Calculated properties

When Ta10MoW (C2/m) (+0.75% biaxial strain in the (001) plane) is calculated with DFT (LDA), the density of states within about 0.4 eV of the Fermi level is 1.144 states/eV per atom.

When Ir3PdCa6Sr4 (P1, no. 1) is calculated with DFT (r2SCAN), the density of states within about 0.4 eV of the Fermi level is 0.459 states/eV per atom and the energy of mixing from Sr2Ca3Ir2 and Sr2Ca3Pd2 in the C2/m structure is -8.664 meV/atom.